First-principles data

AgPS (Pnma) was studied in r²SCAN, where its shear modulus μ equals 19 GPa and its elastic modulus (E) equals 51 GPa.

Within r²SCAN, Al$_2$Zn$_2$Cu$_3$ (R$\bar{3}$m) is found to have a shear modulus μ of 45.5 GPa, an elastic modulus (E) of 121 GPa, a Poisson's ratio of 0.33, a ρ$_{calc}$ of 6.44 g/cm3, a bulk modulus B of 119 GPa and an elastic anisotropy (universal index) of 3.2.

Within r²SCAN, TaNb5C6 (C2/m) is found to have a shear modulus μ of 217 GPa and an elastic modulus (E) of 530 GPa.

Ta2VCo20B6 (Fm-3m) was studied in r²SCAN, where its shear modulus μ equals 117 GPa and its elastic modulus (E) equals 298 GPa.